First-principles data

| formula | space group | theory | G_Hill [GPa] | aggregate Young's modulus Y (VRH) [GPa] | elastic tensor component C11 [GPa] | elastic tensor component C12 [GPa] | elastic tensor component C13 [GPa] | elastic tensor component C33 [GPa] |
|---|---|---|---|---|---|---|---|---|
| Ca2Mg3Zn intermetallic | P6_3/mmc | MACE-MPA-0 (machine-learned potential) | 18.34 | 46.23 | 56.67 | 20.16 | 18.62 | 61.37 |